Na2Mn5F12 in P1 by r²SCAN -> largest site-resolved magnetic moment 4.21 μB, magnetic polarization J 0.00 T, energy of the lowest non-ferromagnetic order relative to the ferromagnetic state -16.2 meV per magnetic atom
orthorhombic PrNiH2 in Cmcm by r²SCAN (remark: 4f moments left out; the magnetic order is undecided) -> largest site-resolved magnetic moment 0.52 μB, magnetic polarization J 0.00 T, modulus of the electron spin polarization P(E_F) 0.0 %, energy of the lowest non-ferromagnetic order relative to the ferromagnetic state -4.4 meV per magnetic atom